Simulation summary

According to the Bethe-Salpeter equation for an X-ray absorption spectrum (on r2SCAN's bands), orthorhombic potassium silver carbonate (KAgCO3) (No. 73) (remark: at one of O's 2 sites) has a Bethe–Salpeter O 1s photoabsorption cross section at the lowest-energy peak of 1.17 Mb.